Calculated properties

r2SCAN+U run on HgMn3O7 [R-3] finished: shortest Mn–O distance = 1.84 Å, shortest Hg–O distance = 2.13 Å
r2SCAN+rVV10 run on Rb2ZrS3 [Cmcm] (remark: has imaginary modes; without LO-TO splitting) finished: highest Γ-point phonon frequency = 425 cm-1
r2SCAN+U run on Sr3Ni2O6 [R-3c] finished: volume = 12.7 Å3/atom
r2SCAN+rVV10, corrected for spin-orbit coupling run on NaCl-type thorium(IV) carbide finished: E_f = -0.45 eV/atom [measured: formation enthalpy -29.6 kcal/mol (298.15 K, combustion calorimetry)]
r2SCAN with hybrid band edges run on GaN channel with an a-Hf0.8La0.2O1.38N0.35 dielectric (remark: a learned potential made the glass; this method failed a lab check: barrier for electrons) finished: conduction band discontinuity ΔE_c (positive if higher in Hf0.8La0.2O1.38N0.35) = 1.48 eV
r2SCAN run on MnFeSi [P-62m] (remark: metallic, and in good metals electrons carry most of the heat) finished: B/G = 1.94, longitudinal sound velocity = 6.70 km/s, transverse elastic wave velocity v_t = 3.70 km/s, mean acoustic wave velocity = 4.12 km/s, Debye temperature (Θ_D) = 535 K, κ_L,min = 1.5 W m⁻¹ K⁻¹
PET-OMat-S (machine-learned potential) run on Nb6IrSn [Pm-3], substitutional antimony on the tin site, 1-in-4 replacement finished: ΔE_sub = -0.31 eV
r2SCAN run on Co21B6Sb2 [Fm-3m] finished: unscreened Drude plasma frequency ħω_p = 2.62 eV, total solar absorptance of an opaque surface = 40 %, luminous transmittance of a 10 nm thick film = 22 %, avg. Im ε_inter for λ from 800 to 2500 nm = 46
r2SCAN run on BaSr3Ni [Pm-3m] finished: plasma frequency = 2.63 eV, root-mean-square Fermi velocity = 4.24 ×10⁵ m/s, ρ_0λ product = 31.6 ×10⁻¹⁶ Ω m², spin polarization P of the electric current = -34 %
HSE06 run on Sr2BiSbO6 [R-3], at a pressure of 2 GPa finished: computed bandgap = 3.39 eV
HSE06 run on AgRhS2 [P2_1/m] finished: computed smallest direct gap = 1.96 eV, computed band gap including spin-orbit coupling = 1.62 eV
r2SCAN shifted to the HSE06 gap+SOC run on KTlI2 [R-3m] finished: direct absorption edge (α = 1 μm⁻¹) = 3.44 eV, computed absorption edge offset above E_g = 0.09 eV, direct absorption edge (α = 10 μm⁻¹) = 3.88 eV, linear absorption coefficient (direct transitions, 589 nm) = 0.00 per μm, ideal solar cell efficiency for a 0.5 μm thick absorber with direct absorption only = 1.6 %
r2SCAN with HSE06 band edges run on Ag2VO2(AsO4) [P-1], substitutional molybdenum on the arsenic site, at the chemical potential limit most favorable to the defect finished: ΔE_f(q = +1) with the Fermi energy at the VBM = -0.87 eV, ΔE_f(q = 0) with the Fermi energy at the VBM = 1.45 eV, ΔE_f(q = -1) with the Fermi energy at the VBM = 4.09 eV
r2SCAN run on Ti4TaGe3 [I4/mcm] finished: zz component of the Ti electric-field-gradient tensor in its principal axis system = 1.43 ×10²¹ V/m², η of the EFG at Ti = 0.88, magnitude of e²qQ/h at the Ti site = 8.53 MHz, frequency of the uppermost Ti NQR line = 1.67 MHz, zz component of the Ta electric-field-gradient tensor in its principal axis system = -3.67 ×10²¹ V/m², η of the EFG at Ta = 0.00
r2SCAN+rVV10 run on Bi3O2Se3 [I4/mmm], (100) face, terminated by Bi3O2Se3 over Bi3O2Se3 finished: direction-averaged surface stress (tensile positive) = 0.8 N/m
r2SCAN run on CoAl/Ga2AsP(110) finished: interfacial energy = 1.51 J/m^2